Calculations on the Rh-Pt-Ag-Al compound RhPtAgAl3 (P4mm) with DFT-PBEsol yield a unit cell volume of 86.68 Å³, a number of formula units Z of 1 and a volume per atom of 14.45 Å³.